With r²SCAN, we obtain for a (101̄0)-oriented SrRu₂O₆ surface [P3̄1m, #162] (2 O termination above Ru, from the bulk band edges) a conduction band minimum below the vacuum level of 5.70 eV.
With r2SCAN+rVV10, we obtain for Cs₂TiO₃ (cesium metatitanate) [Cmcm, #63] an enthalpy of formation of -2.68 eV per atom.
With r²SCAN, we obtain for Li2PtGa2 [R-3m] an electronic density of states at the Fermi level N(E_F) of 0.24 per eV per atom.
With r²SCAN, we obtain for Mg₂Cu₂Al₃ [C2/m, #12] a ⟨V_Bader⟩(Mg) of 6.6 Å³, a ⟨V_Bader⟩(Cu) of 27.4 Å³ and a ⟨V_Bader⟩(Al) of 15.2 Å³.